crystal  space group  system  theory  density of states within about 0.4 eV of the Fermi energy [states/eV per atom]
cubic Ag3HfS4  #215  V_Hf^{×} defect, 32-atom supercell  AM05  0.715
tetragonal Ba2GeIrPt  #129  Ga_Ge defect, dopant: Ga, 12.5%  GGA-PBEsol  0.372
TiZnGa2  C2/m  -  GGA-PBEsol  0.306
trigonal ordered InP0.5Sb0.5  #156  Ge_P defect, 1/9 substitution  HSE  0.127